Simulation summary

At the r²SCAN+U level, Cr4OF11 in P1 shows a rigidity modulus of 51.0 GPa, a Young's modulus E of 115 GPa, a Poisson ratio of 0.12, a mass density of 3.93 g/cm^3, an inverse volume compressibility of 45.7 GPa and a universal anisotropy index A^U of 2.6.
According to r²SCAN+rVV10, indium(I) chloride in Cmcm has a rigidity modulus of 8.9 GPa, a Young's modulus E of 23.3 GPa, a Poisson ratio of 0.31, a mass density of 4.44 g/cm^3, an inverse volume compressibility of 20.2 GPa and a universal anisotropy index A^U of 2.0. Experiment gives it a density of 4.18 g/cm³ (red form).
At the r²SCAN level, L12 CoPt$_3$ shows a rigidity modulus of 96.4 GPa, a Young's modulus E of 255 GPa, a Poisson ratio of 0.33, a mass density of 18.4 g/cm^3, an inverse volume compressibility of 244 GPa and a universal anisotropy index A^U of 0.30.
According to r²SCAN, intermetallic MgZrCu in I4mm has a rigidity modulus of 39.3 GPa, a Young's modulus E of 101 GPa, a Poisson ratio of 0.28, a mass density of 5.35 g/cm^3, an inverse volume compressibility of 75.9 GPa and a universal anisotropy index A^U of 0.54.